Within PBEsol, CaIn2GeO6 (R3, No. 146) (R3 order with 80% unlike pairs) is found to have a total energy with respect to the R-3 configuration with 40% unlike-atom pairs of -17.65 meV/atom.